crystal  symmetry  system  lab value  method  remark  result
Ba$_3$As$_2$S$_7$  #15  -  -  r²SCAN+rVV10  -  distance to the next valence band 0.00 eV
CaYNi$_2$Ge$_4$  #38  -  -  r2SCAN meta-GGA  -  energy of formation -0.66 eV per atom
La3PtSi3  Imm2  -  -  r2SCAN meta-GGA  -  log moment slope with log volume 1.38; hydrostatic bulk modulus 75.2 GPa
Sr$_2$SiS$_4$  #62  -  -  r²SCAN+rVV10  -  mean Bader charge (Sr) 1.57 e; mean Bader charge (Si) 2.71 e; mean Bader charge (S) -1.46 e
RbPBr6  C2/m  +3% biaxial strain in the (001) plane  -  TPSSh  -  computed band gap 1.40 eV
In$_2$Ge$_2$ScGaS$_6$  #5  -  -  revTPSS  -  hole mass (harmonic mean over directions) 0.454 m_e
Hf2PdGe2  C2/m  -  -  r2SCAN meta-GGA  -  states at the Fermi level per eV per atom of its element (Hf 5d) 0.77; states at the Fermi level per eV per atom of its element (Pd 4d) 0.21; states at the Fermi level per eV per atom of its element (Ge 4s) 0.010; states at the Fermi level per eV per atom of its element (Ge 4p) 0.15
KRuP  P4/nmm  -  -  r²SCAN+rVV10  -  volume 27.1 Å³ per atom
rock-salt indium nitride  -  -  InN (wurtzite, P63mc): formation enthalpy = -21 kJ/mol (298 K)  r2SCAN meta-GGA  -  energy of formation 0.07 eV per atom
Sc2ZnB6  Cmmm  -  -  r2SCAN meta-GGA  -  resistivity at 300 K of a square wire 8 nm wide in r2SCAN, with any correction for spin-orbit coupling 16.6 μΩ cm; Drude lifetime of the electrons at 300 K in r2SCAN, with any correction for spin-orbit coupling 19.7 fs; phonon-limited resistivity at 77 K by Ziman's formula in r2SCAN, with any correction for spin-orbit coupling 0.68 μΩ cm; plasma energy in r2SCAN, with any correction for spin-orbit coupling 4.09 eV; rise of the phonon-limited resistivity with temperature at 300 K 0.529 % per K; ratio of the highest to the lowest resistivity by direction in r2SCAN, with any correction for spin-orbit coupling 4.00
Ti$_5$RuZn$_4$  #123  -  -  r2SCAN meta-GGA  -  shear modulus 64.6 GPa; Young's modulus 166 GPa; Poisson ratio 0.29; density 6.64 g/cm³; hydrostatic bulk modulus 124 GPa
ZnSc2S4  Fd-3m  V on Zn's site  -  r²SCAN with HSE06 band edges  further charges may be stable  emission width at 300 K (electron capture at charge +2) 0.37 eV
CaYSbO  P4/nmm  -  -  r2SCAN meta-GGA  -  shear modulus 36.4 GPa; Young's modulus 93.5 GPa; Poisson ratio 0.29; density 4.92 g/cm³; hydrostatic bulk modulus 71.7 GPa; universal anisotropy index 2.0
Ca2LaCu4Ga2  C2/m  -  -  r2SCAN meta-GGA  -  shear modulus 28.8 GPa; Young's modulus 75.3 GPa; Poisson ratio 0.31; density 5.63 g/cm³; hydrostatic bulk modulus 65.1 GPa; universal anisotropy index 0.69
IrCuZn$_2$  #123  -  -  r2SCAN meta-GGA  -  computed band gap 0.00 eV
PbBe2ZnSe4  Pm  -  -  r2SCAN meta-GGA  -  computed smallest direct gap 1.537 eV
amorphous Al79Zr21 oxide  -  -  -  r²SCAN+rVV10  a learned potential made the glass  harmonic heat capacity (500 K) 0.831 J/(g K); harmonic heat capacity (600 K) 0.872 J/(g K)
V$_5$Pt  #65  -  -  optB88-vdW  -  computed band gap 0.00 eV
orthorhombic SrRuO$_3$(010)/cubic SrTiO$_3$(100) interface  -  -  -  r²SCAN+rVV10  this method failed a lab check: work of separation  work of separation 3.17 J/m²
Zr$_3$RhCu$_2$  #123  -  -  r2SCAN meta-GGA  -  magnetisation 0.097 T; spin polarisation at Fermi level -17 %
InTe  R3m  electrons  -  r²SCAN with spin–orbit coupling  The undoped crystal's own electrons and holes change the coefficient by 10 μV/K or more up to 10¹⁸ per cm³ at 900 K, and the second set's often at heavier doping and lower temperature too. Those values hang on the gap, and on giving electrons and holes the same relaxation time. r2SCAN usually makes a gap too narrow. HSE06 gives these bands a gap of 0.90 eV  Seebeck coefficient at 600 K (doping 1e+18 per cm³) -536 μV/K; Seebeck coefficient at 600 K (doping 1e+19 per cm³) -344 μV/K; Seebeck coefficient at 600 K (doping 1e+20 per cm³) -163 μV/K; Seebeck coefficient at 600 K (doping 1e+21 per cm³) -58 μV/K
Sc$_6$Pd$_5$Si  #65  -  -  r2SCAN meta-GGA  -  width of hyperbolic range 0.00 eV; mean interband ε2 from 800 to 2500 nm 29
Ba3MgNb2O9  P-3m1  neutral Ba vacancy, site 2d at 1/3 2/3 0.33, Ba-rich  -  r2SCAN meta-GGA  -  unrelaxed formation energy 10.56 eV; change of net moment 1.9 μB
SrPd  #63  -  -  r²SCAN with spin–orbit coupling  The undoped crystal's own electrons and holes change the coefficient by 10 μV/K or more up to 10²¹ per cm³ at 300 K, up to 10²¹ at 600 K and up to 10²¹ at 900 K, and the second set's often at heavier doping and lower temperature too. Those values, of which some even have their sign reversed, hang on the overlap, and on giving electrons and holes the same relaxation time  undoped conductivity over relaxation time (300 K) 69 ×10¹⁸ per Ω m s; undoped conductivity over relaxation time (600 K) 88 ×10¹⁸ per Ω m s; undoped conductivity over relaxation time (900 K) 110 ×10¹⁸ per Ω m s
Ga5As3S3  Pmm2  O on As's site, site 1c at 0.5 0 0.26, in the growth that favours it most  -  r²SCAN with HSE06 band edges  -  formation energy with Fermi level at valence band top (charge +1) 1.20 eV; formation energy with Fermi level at valence band top (charge 0) 2.20 eV; formation energy with Fermi level at valence band top (charge -1) 2.98 eV
Ge3AsP2  C2/m  -  -  r²SCAN+rVV10, for its lowest face  -  surface energy 0.16 J/m²; surface ionisation energy of the face 5.34 eV
hexagonal Ru$_7$B$_3$(11$\bar{2}$0)/triclinic Te$_3$SeO$_8$(001) interface  -  -  -  r²SCAN+rVV10  this method failed a lab check: work of separation  work of separation 1.82 J/m²
gallium monoxide (GaO)  #92  Cl substituting for O, in the growth environment that most promotes this defect  -  r²SCAN with HSE06 band edges  -  formation energy with Fermi level in mid gap 1.26 eV
RhPd2  I4/mmm  -  -  r2SCAN meta-GGA  -  site moments (Rh) 1.31 μB; site moments (Pd) 0.50 μB
AgSn$_2$SbSe$_4$  #10  -  -  r²SCAN+rVV10  -  plasma frequency 1.91 eV; rms Fermi velocity 5.29 ×10⁵ m/s; resistivity times mean free path 79.2 ×10⁻¹⁶ Ω m²; lowest plasma frequency 1.45 eV; highest plasma frequency 2.39 eV; resistivity times mean free path along best axis 58.8 ×10⁻¹⁶ Ω m²
Y$_3$NiAlSe$_7$  #173  double counting: following, bands: pbesol, kelvin: 600  -  PBEsol+DMFT at 600 K  -  magnetic ions' share of the states at the poorer edge of the gap by DMFT, taken as 0 if there is no gap or a wide band sets it 19 %
Ac$_4$GeSe$_3$  #139  -  -  G0W0@r²SCAN  -  lifetime of electrons at 2 eV by G0W0 5.8 fs; inelastic mean free path of electrons at 2 eV by G0W0 3.5 nm; inelastic mean free path of electrons at 5 eV by G0W0 0.6 nm; lifetime of holes at 2 eV by G0W0 5.3 fs; inelastic mean free path of holes at 2 eV by G0W0 1.93 nm